Calculated properties

r2SCAN+rVV10 run on monoclinic Cs12GaGe4NbS18 (space group Cm) finished: volume of the conventional unit cell (Z = 2) = 2426 Å³, volume per atom = 33.70 Å³
DFT (PBE) run on tetragonal CsCu2Se2 (space group I4/mmm) finished: volume of the conventional unit cell (10 atoms) = 247.3 Å³
DFT (PBE) run on tetragonal TiFeCoPt (space group P4mm) finished: volume of the conventional unit cell = 54.43 Å³, number of atoms in the cell = 4
r2SCAN+D3(BJ) run on SbSeBr (space group P63mc) finished: volume of the conventional unit cell (Z = 2) = 179.1 Å³, volume per atom = 29.85 Å³